ScZrCu$_6$ (No. 123) / r2SCAN+SOC / cell volume V: 116.6 Å³ / number of formula units Z: 1
TiTaNb$_2$C$_3$ (No. 160) / PET-OMat-S (machine-learned potential) / cell volume (hexagonal axes): 258.4 Å³ / number of atoms in the cell: 21
β-HGaO2 (Pmn21) / MACE-MPA-0 (machine-learned potential) / conventional cell volume (Z = 2): 65.71 Å³ / volume per atom: 8.214 Å³
La$_4$Al$_3$PtGe$_4$ (No. 5) / BEEF-vdW / volume of the unit cell: 573.2 Å³ / number of atoms in the cell: 24
WSi2N4 (R3m) / r²SCAN / unit cell volume (hexagonal axes): 222.6 Å³ / number of formula units Z: 3 / volume per atom: 10.60 Å³
o-TbMnO$_3$ / optB88-vdW / unit cell volume: 228.6 Å³ / number of formula units Z: 4
Sr$_8$Mn$_3$N$_9$ (No. 14) / r²SCAN / unit cell volume (Z = 4): 1451 Å³
BaZn$_2$Sb$_2$ (No. 62) / r2SCAN+D3 / unit cell volume (20 atoms): 545.8 Å³ / volume per atom: 27.29 Å³